Computed values

At the r2SCAN level, the (20-1) face of Co<sub>3</sub>Si<sub>4</sub> in C2/m, monoclinic (top layer Si, then Si and Co) shows a WF of 4.73 eV. At the r2SCAN+rVV10 level, the (100) surface of ReAsSe in Pmn21 shows a WF of 5.23 eV.